- CaAg3 (I4/mmm, #139): PET-MAD-S 1.6 (machine-learned potential) conventional cell volume (Z = 2) 162.7 Å³
- Ba3V4O13 (C2/c, #15): r²SCAN+D3 conventional cell volume 1326 Å³, number of atoms in the cell 80
- Zr3NbW2N6 (Cm, #8): r2SCAN meta-GGA conventional cell volume 275.8 Å³, number of formula units Z 2
- Mg2Rh4AlSi (P4/mmm): DFT (PBEsol) conventional cell volume 106.8 Å³, number of formula units Z 1
- Mo2TiSi3 (Amm2, #38): rev-vdW-DF2 conventional cell volume (Z = 2) 171.5 Å³
- CdCTe2 (R3m, #160): DFT-LDA conventional cell volume (hexagonal axes, Z = 3) 279.8 Å³, volume per atom 23.32 Å³
- InSn (P63/mmc, #194): DFT (PBE) conventional cell volume 122.6 Å³, number of atoms in the cell 4
- YZn3PAs2 (P-6m2, #187): DFT-LDA conventional cell volume 172.0 Å³, number of atoms in the cell 7
- CdFeBO4 (Pnma, #62): PBE+U conventional cell volume 308.8 Å³, number of atoms in the cell 28
- ThRhAl (Pnma, #62): r2SCAN meta-GGA conventional cell volume 246.8 Å³, number of formula units Z 4
- LaPt2Si2 (I4/mmm, #139): r²SCAN+rVV10 conventional cell volume (10 atoms) 181.6 Å³, volume per atom 18.16 Å³
- HfTi2O (Cmmm, #65): r2SCAN meta-GGA conventional cell volume 116.0 Å³, number of atoms in the cell 8
- Ba3SrZn4O8 (Pm): rigid-ion Morse (force field) conventional cell volume 241.8 Å³, number of atoms in the cell 16
- Ti2O3F2 (Cmmm, #65): vdW-DF3-opt2 conventional cell volume (14 atoms) 179.2 Å³
- C18H12AuS12 (P-1, #2): rVV10 conventional cell volume (Z = 1) 552.1 Å³, volume per atom 12.84 Å³
- Au2Al (Pnma): r2SCAN meta-GGA conventional cell volume (Z = 4) 197.8 Å³, volume per atom 16.48 Å³
- Ca2Mg2Zn (I4/mmm, #139): DFT (PBEsol) conventional cell volume 257.9 Å³, number of atoms in the cell 10
- Ga2PAs (Pm): DFT (PBEsol) conventional cell volume 256.1 Å³, number of atoms in the cell 12, volume per atom 21.34 Å³
- Ti3SiO8 (C2/m, #12): PET-OMat-S+D3(BJ) (machine-learned potential) conventional cell volume 235.4 Å³, number of atoms in the cell 24
- Zn3Al2S6 (Cm): r2SCAN meta-GGA conventional cell volume 454.3 Å³, number of atoms in the cell 22
- rocksalt ZrS (Fm-3m, #225): r²SCAN+rVV10 conventional cell volume 141.6 Å³, number of atoms in the cell 8, volume per atom 17.70 Å³
- Hf2NbAl (Cmcm, #63): HSE06 hybrid DFT conventional cell volume (Z = 4) 310.9 Å³
- Ag2In3 (C2/m, #12): optB88-vdW (remark: doubtful: it relaxed to a cell whose proportions differ from the given one's by over 8%) conventional cell volume 230.3 Å³, number of atoms in the cell 10, volume per atom 23.03 Å³
- Zr2Co6C (Fm-3m): r2SCAN meta-GGA conventional cell volume 417.6 Å³, number of atoms in the cell 36, volume per atom 11.60 Å³
- Hf3Ti (Pm-3m, #221): DFT (PBE) conventional cell volume (4 atoms) 85.20 Å³
- InAl4Bi2Sb3 (I-4m2, #119): HSE06+D3 conventional cell volume (20 atoms) 602.0 Å³, volume per atom 30.10 Å³
- KIrZnH6 (P312, #149): r2SCAN meta-GGA conventional cell volume (9 atoms) 107.3 Å³, volume per atom 11.92 Å³
- CsKSeS (P3m1, #156): DFT (PBEsol) conventional cell volume 144.5 Å³, number of formula units Z 1
- As2TeS2 (P21/c, #14): r²SCAN+rVV10 conventional cell volume 518.4 Å³, number of formula units Z 4
- FrBrCl (C2/m, #12): DFT (PBEsol) conventional cell volume 501.4 Å³, number of atoms in the cell 12, volume per atom 41.78 Å³
- Mo2ZnC (R3m, #160): GAM conventional cell volume (hexagonal axes) 157.6 Å³, number of atoms in the cell 12
- Ca2FeNbO6 (P4/mmm): DFT (PBE) conventional cell volume (10 atoms) 121.1 Å³